Simulation summary

Crystal	Space group	Theory	Remark	ΔEf [eV/atom]	experiment
monoclinic Sr2NiRhO6 (strontium nickel rhodium oxide)	P2_1/c, #14	r²SCAN+U	-	-1.91	-
monoclinic Al2O3 (aluminum oxide)	P2_1/m, #11	r²SCAN	-	-3.21	Al2O3 (phase not stated): formation enthalpy = -1676 kJ/mol (298.15 K)
rhombohedral Ti4WMo3C4 (titanium tungsten molybdenum carbide)	R3m, #160	BEEF-vdW	-	-0.39	-
tetragonal Ca2Ni7AlP3 (calcium nickel aluminum phosphide)	I-4m2, #119	r²SCAN	-	-0.75	-
TaNbC2	R3m	PBEsol	-	-0.66	-
U2(C2O4)F6·2H2O	C2/c	r²SCAN+U	-	-2.44	-
Cs2Se6O12(SeO4)	P3	r²SCAN	-	-0.89	-
hexagonal TiBr2 (titanium bromide)	P6_3mc, #186	r²SCAN+U+rVV10	-	-1.47	TiBr2 (P-3m1): formation enthalpy = -402 kJ/mol (298 K)
triclinic Si2Sb3	P-1, #2	r²SCAN+rVV10	-	0.06	-
trigonal CsRbMgFeH6	P3m1, #156	HSE06	-	-0.25	-
tetragonal Y5GeBi4	I4/m, #87	r²SCAN+rVV10	-	-1.06	-
PdNi2	P-3m1	AM05	doubtful: it includes the strain energy of another functional's geometry	0.08	-
tetragonal intermetallic YZn3Ga4	P4/mmm, #123	r²SCAN+SOC	-	-0.28	-
tetragonal Hf2TaTe2 (hafnium tantalum telluride)	I4/mmm, #139	r²SCAN+rVV10	-	-0.64	-
SiS2-type BeCl2	-	PBEsol	-	-1.48	formation enthalpy = -494 kJ/mol (SiS2 type)
tetragonal Y2ScRh5B2 (yttrium scandium rhodium boride)	P4/mbm, #127	r²SCAN	-	-0.89	-
TaFeB	Pnma	r²SCAN	-	-0.56	-
Ag2CuS2	Immm	r²SCAN	-	-0.11	-
Sr2CuF6	I4/mmm	r²SCAN+U	-	-3.40	-
Mn2Si	Cmcm	r²SCAN	-	-0.30	-
orthorhombic CdSb2 (cadmium antimonide)	Pna2_1, #33	r²SCAN+rVV10	-	-0.02	-
tetragonal Rb2ThBr2Cl4	I4/mmm, #139	r²SCAN+rVV10	-	-2.32	-
hexagonal intermetallic SrIn5	P6/mmm, #191	r²SCAN	-	-0.30	-
Y8Te4Se3S	R-3m	r²SCAN+rVV10	-	-1.84	-